DFT results

formula & symmetry & system & functional & remark & result & measured \\
\hline
SnCu$_2$KF$_8$ & P$\bar{1}$, No. 2 & - & r2SCAN+U & - & computed E$_g$ 0.00 eV & - \\
CrS & P6$_3$/mmc, No. 194 & - & HSE06 hybrid DFT & not the ground state & magnetization M 1.66 μB/atom & - \\
amorphous Hf$_{0.55}$Zr$_{0.26}$Ti$_{0.19}$O$_x$ & - & - & r2SCAN+rVV10 & a learned potential made the glass & 300 K min. thermal conductivity (Cahill-Pohl) 0.98 W/m·K; high-temperature amorphous limit of thermal conductivity (Cahill–Pohl) 1.1 W/m·K; longitudinal sound velocity 5.12 km s⁻¹; transverse acoustic velocity 2.65 km s⁻¹ & - \\
ZrHfGe$_2$O$_8$ & I$\bar{4}$, No. 82 & - & r2SCAN meta-GGA & - & E$_f$ -2.82 eV/atom & - \\
Ru$_2$PaY$_2$ & Fdd2, No. 43 & - & r2SCAN with the coupling to phonons & - & electronic heat capacity coefficient γ$_{el}$ (r2SCAN functional) 28.97 mJ/(mol K²) & - \\
MnWB & C2/m, No. 12 & - & r2SCAN meta-GGA & - & EFG tensor eigenvalue V$_{zz}$ for B -0.32 ×10²¹ V/m²; asymmetry parameter η of the B EFG tensor 0.56; B quadrupolar coupling magnitude 0.317 MHz; maximum boron nuclear quadrupole resonance (NQR) frequency 0.166 MHz & - \\
In$_7$Sr$_2$Si & P$\bar{4}$m2, No. 115 & - & r2SCAN meta-GGA & - & unscreened intraband plasma energy 4.25 eV; minimum Drude plasma frequency over polarization directions 1.47 eV; lowest plasmon energy 11.10 eV; −ε$_1$/ε$_2$ at 633 nm 0.01; opaque-surface solar absorptance α$_{sol}$ 36 %; visible light transmittance of a 10 nm film 17 % & - \\
Rh(111) in contact with baddeleyite-type HfO$_2$(111) & - & - & r2SCAN+rVV10 & this method failed a lab check: a work of adhesion's change between two substrates & work of separation W$_{sep}$ 1.45 J/m²; metal–substrate work of adhesion W$_a$ (not exceeding 2σ_metal) 1.45 J/m²; contact angle 117 deg & - \\
PtYSb & F$\bar{4}$3m, No. 216 & (100) facet & DFT (PBEsol) & - & E$_{surf}$ 1.29 J/m² & - \\
gamma-Ge$_3$N$_4$ & - & +3% axial strain in the [111] direction & DFT (PBEsol) & - & static k value 16.5 & Ge3N4 (amorphous): static permittivity 8 (film, vapor deposited, average over growth temperatures) \\
antiperovskite Sr3SnO & Pm-3m & La on Sr's site & r2SCAN+rVV10 with HSE06 band edges & - & ε(1+/0) − E$_v$ 0.16 eV; E$_c$ − ε(1+/0) 0.00 eV & - \\
CuAg$_4$ & I4/m, No. 87 & (100) facet, film thickness 9.5 Å & HSE06 hybrid DFT & doubtful: it includes the strain energy of another functional's geometry & E$_{surf}$ 0.99 J/m² & - \\